Computed values

Formula, Space group, Functional, Result
GeS, P21/m, r2SCAN+rVV10, effective mass of electrons normal to the (100) plane 0.15 m0; electron m* (∥ b) 0.15 m0; electron m* (∥ c) 1.1 m0
HoTmO2(CN2), P3m1, r²SCAN, electron effective mass in the ab plane 0.58 m0; electron m* (∥ c) 1.2 m0
MnO6ScW, P42nm, r2SCAN+U, electron effective mass in the ab plane 32 m0
O4Pr2Pt, Cmce, r²SCAN, electron m* (∥ b) 1.4 m0; electron m* (∥ c) 1.4 m0